DFT results

Ga$_3$ZnHf$_4$ in Pmm2 by r2SCAN => plasma frequency 4.10 eV, rms Fermi velocity 4.80 ×10⁵ m/s, resistivity times mean free path 14.4 ×10⁻¹⁶ Ω m², lowest plasma frequency 2.97 eV, highest plasma frequency 5.53 eV, resistivity times mean free path along best axis 7.67 ×10⁻¹⁶ Ω m²
Sc2RuZn in Fm-3m by r2SCAN => plasma frequency 4.61 eV, rms Fermi velocity 5.35 ×10⁵ m/s, resistivity times mean free path 12.9 ×10⁻¹⁶ Ω m²
GaCuRhTi in F$\bar{4}$3m by r2SCAN => plasma frequency 3.93 eV, rms Fermi velocity 3.31 ×10⁵ m/s, resistivity times mean free path 10.7 ×10⁻¹⁶ Ω m²
RhNi$_6$Fe$_5$ in Cmmm by r2SCAN => plasma frequency 5.85 eV, rms Fermi velocity 5.15 ×10⁵ m/s, resistivity times mean free path 9.27 ×10⁻¹⁶ Ω m², lowest plasma frequency 5.73 eV, highest plasma frequency 5.91 eV, resistivity times mean free path along best axis 8.47 ×10⁻¹⁶ Ω m²
AlWVTi in F$\bar{4}$3m by r2SCAN => plasma frequency 2.24 eV, rms Fermi velocity 3.18 ×10⁵ m/s, resistivity times mean free path 32.7 ×10⁻¹⁶ Ω m², spin polarisation of current 8 %
LaPdGe in P-6m2 by r2SCAN => plasma frequency 2.60 eV, rms Fermi velocity 4.02 ×10⁵ m/s, resistivity times mean free path 32.3 ×10⁻¹⁶ Ω m², lowest plasma frequency 1.42 eV, highest plasma frequency 3.03 eV, resistivity times mean free path along best axis 24.5 ×10⁻¹⁶ Ω m²
RuMnNbTi in P4mm by r2SCAN => plasma frequency 3.95 eV, rms Fermi velocity 5.53 ×10⁵ m/s, resistivity times mean free path 19.3 ×10⁻¹⁶ Ω m², lowest plasma frequency 3.53 eV, highest plasma frequency 4.15 eV, resistivity times mean free path along best axis 17.9 ×10⁻¹⁶ Ω m²
ZnAgCu$_2$Mg$_2$Sc$_2$ in P$\bar{4}$m2 by r2SCAN => plasma frequency 4.92 eV, rms Fermi velocity 5.20 ×10⁵ m/s, resistivity times mean free path 11.5 ×10⁻¹⁶ Ω m², lowest plasma frequency 4.89 eV, highest plasma frequency 4.93 eV, resistivity times mean free path along best axis 11.3 ×10⁻¹⁶ Ω m²
Ca3Rh in P63/m by r2SCAN => plasma frequency 2.33 eV, rms Fermi velocity 3.91 ×10⁵ m/s, resistivity times mean free path 36.9 ×10⁻¹⁶ Ω m², lowest plasma frequency 2.32 eV, highest plasma frequency 2.36 eV, resistivity times mean free path along best axis 36.3 ×10⁻¹⁶ Ω m²
Sr3Ni2As4 in C2/m by r2SCAN => plasma frequency 1.94 eV, rms Fermi velocity 2.72 ×10⁵ m/s, resistivity times mean free path 40.7 ×10⁻¹⁶ Ω m², lowest plasma frequency 1.22 eV, highest plasma frequency 2.46 eV, resistivity times mean free path along best axis 29.2 ×10⁻¹⁶ Ω m²
RhCaGe$_2$ in Cmcm by r2SCAN => plasma frequency 4.65 eV, rms Fermi velocity 6.22 ×10⁵ m/s, resistivity times mean free path 14.9 ×10⁻¹⁶ Ω m², lowest plasma frequency 3.73 eV, highest plasma frequency 5.63 eV, resistivity times mean free path along best axis 11.0 ×10⁻¹⁶ Ω m²
PdMg$_2$Y in Cmcm by r2SCAN => plasma frequency 3.62 eV, rms Fermi velocity 4.51 ×10⁵ m/s, resistivity times mean free path 18.7 ×10⁻¹⁶ Ω m², lowest plasma frequency 2.81 eV, highest plasma frequency 4.38 eV, resistivity times mean free path along best axis 13.2 ×10⁻¹⁶ Ω m²
AlRu$_2$Sc in P4/mmm by r2SCAN => plasma frequency 6.04 eV, rms Fermi velocity 4.79 ×10⁵ m/s, resistivity times mean free path 7.30 ×10⁻¹⁶ Ω m², lowest plasma frequency 5.94 eV, highest plasma frequency 6.25 eV, resistivity times mean free path along best axis 6.91 ×10⁻¹⁶ Ω m²
Pt$_4$PdSr$_2$Si$_3$ in P$\bar{4}$m2 by r2SCAN => plasma frequency 4.46 eV, rms Fermi velocity 5.37 ×10⁵ m/s, resistivity times mean free path 13.7 ×10⁻¹⁶ Ω m², lowest plasma frequency 2.99 eV, highest plasma frequency 5.04 eV, resistivity times mean free path along best axis 11.1 ×10⁻¹⁶ Ω m²
Zr$_7$N$_8$ in P$\bar{1}$ by r2SCAN => plasma frequency 4.46 eV, rms Fermi velocity 6.49 ×10⁵ m/s, resistivity times mean free path 16.9 ×10⁻¹⁶ Ω m², lowest plasma frequency 3.65 eV, highest plasma frequency 5.15 eV, resistivity times mean free path along best axis 13.0 ×10⁻¹⁶ Ω m²
Pd$_6$Fe$_2$Sb in Fmmm by r2SCAN => plasma frequency 3.42 eV, rms Fermi velocity 4.32 ×10⁵ m/s, resistivity times mean free path 19.2 ×10⁻¹⁶ Ω m², lowest plasma frequency 2.30 eV, highest plasma frequency 4.26 eV, resistivity times mean free path along best axis 12.5 ×10⁻¹⁶ Ω m²
IrLuBa$_2$O$_6$ in Fm$\bar{3}$m by r2SCAN => plasma frequency 1.83 eV, rms Fermi velocity 2.40 ×10⁵ m/s, resistivity times mean free path 38.0 ×10⁻¹⁶ Ω m², spin polarisation of current -100 %
NbV2W2 in R-3m by r2SCAN => plasma frequency 5.53 eV, rms Fermi velocity 3.99 ×10⁵ m/s, resistivity times mean free path 7.35 ×10⁻¹⁶ Ω m², lowest plasma frequency 5.44 eV, highest plasma frequency 5.57 eV, resistivity times mean free path along best axis 7.22 ×10⁻¹⁶ Ω m²
GaIrFeTa in F$\bar{4}$3m by r2SCAN => plasma frequency 3.00 eV, rms Fermi velocity 4.15 ×10⁵ m/s, resistivity times mean free path 23.5 ×10⁻¹⁶ Ω m²
FeMnTi$_2$ in P4/mmm by r2SCAN => plasma frequency 4.82 eV, rms Fermi velocity 4.32 ×10⁵ m/s, resistivity times mean free path 10.5 ×10⁻¹⁶ Ω m², lowest plasma frequency 4.77 eV, highest plasma frequency 4.94 eV, resistivity times mean free path along best axis 10.2 ×10⁻¹⁶ Ω m²
TiRhPt in P63/mmc by r2SCAN => plasma frequency 3.59 eV, rms Fermi velocity 3.49 ×10⁵ m/s, resistivity times mean free path 13.8 ×10⁻¹⁶ Ω m², lowest plasma frequency 3.13 eV, highest plasma frequency 4.37 eV, resistivity times mean free path along best axis 8.50 ×10⁻¹⁶ Ω m²
IrW$_2$V$_5$ in I4/mmm by r2SCAN => plasma frequency 4.91 eV, rms Fermi velocity 5.62 ×10⁵ m/s, resistivity times mean free path 12.4 ×10⁻¹⁶ Ω m², lowest plasma frequency 4.90 eV, highest plasma frequency 4.94 eV, resistivity times mean free path along best axis 12.2 ×10⁻¹⁶ Ω m²
Rh$_4$Sc in I4/m by r2SCAN => plasma frequency 3.94 eV, rms Fermi velocity 3.02 ×10⁵ m/s, resistivity times mean free path 10.6 ×10⁻¹⁶ Ω m², lowest plasma frequency 3.58 eV, highest plasma frequency 4.59 eV, resistivity times mean free path along best axis 8.01 ×10⁻¹⁶ Ω m²
Pd$_6$TiSb in P4/mmm by r2SCAN => plasma frequency 3.13 eV, rms Fermi velocity 3.47 ×10⁵ m/s, resistivity times mean free path 19.2 ×10⁻¹⁶ Ω m², lowest plasma frequency 2.46 eV, highest plasma frequency 3.42 eV, resistivity times mean free path along best axis 16.4 ×10⁻¹⁶ Ω m²
In$_2$YF$_4$ in I4/mmm by r2SCAN => plasma frequency 4.67 eV, rms Fermi velocity 13.6 ×10⁵ m/s, resistivity times mean free path 31.5 ×10⁻¹⁶ Ω m², lowest plasma frequency 0.05 eV, highest plasma frequency 5.72 eV, resistivity times mean free path along best axis 21.0 ×10⁻¹⁶ Ω m²
OsPrPO in P4/nmm by r2SCAN => plasma frequency 3.01 eV, rms Fermi velocity 5.78 ×10⁵ m/s, resistivity times mean free path 31.9 ×10⁻¹⁶ Ω m², lowest plasma frequency 0.39 eV, highest plasma frequency 3.68 eV, resistivity times mean free path along best axis 21.4 ×10⁻¹⁶ Ω m²
InRhMg in P4$_2$/mmc by r2SCAN => plasma frequency 5.95 eV, rms Fermi velocity 9.45 ×10⁵ m/s, resistivity times mean free path 13.4 ×10⁻¹⁶ Ω m², lowest plasma frequency 4.35 eV, highest plasma frequency 6.61 eV, resistivity times mean free path along best axis 10.9 ×10⁻¹⁶ Ω m²
Ir$_2$CaO$_6$ in Pnma by r2SCAN => plasma frequency 0.55 eV, rms Fermi velocity 0.90 ×10⁵ m/s, resistivity times mean free path 169 ×10⁻¹⁶ Ω m², lowest plasma frequency 0.30 eV, highest plasma frequency 0.80 eV, resistivity times mean free path along best axis 89.3 ×10⁻¹⁶ Ω m²
Al$_5$AgFe$_4$ in P4/mmm by r2SCAN => plasma frequency 3.42 eV, rms Fermi velocity 3.78 ×10⁵ m/s, resistivity times mean free path 17.2 ×10⁻¹⁶ Ω m², lowest plasma frequency 1.88 eV, highest plasma frequency 3.97 eV, resistivity times mean free path along best axis 12.9 ×10⁻¹⁶ Ω m²
Mg2Ru12P7 in P-6 by r2SCAN => plasma frequency 0.99 eV, rms Fermi velocity 1.14 ×10⁵ m/s, resistivity times mean free path 61.2 ×10⁻¹⁶ Ω m², lowest plasma frequency 0.87 eV, highest plasma frequency 1.20 eV, resistivity times mean free path along best axis 40.7 ×10⁻¹⁶ Ω m²
La$_8$As$_4$P$_3$S in R$\bar{3}$m by r2SCAN+rVV10 => plasma frequency 2.55 eV, rms Fermi velocity 6.24 ×10⁵ m/s, resistivity times mean free path 47.3 ×10⁻¹⁶ Ω m²
AuRh$_3$La$_6$ in P2$_1$/m by r2SCAN => plasma frequency 1.61 eV, rms Fermi velocity 2.39 ×10⁵ m/s, resistivity times mean free path 50.2 ×10⁻¹⁶ Ω m², lowest plasma frequency 1.49 eV, highest plasma frequency 1.79 eV, resistivity times mean free path along best axis 44.4 ×10⁻¹⁶ Ω m²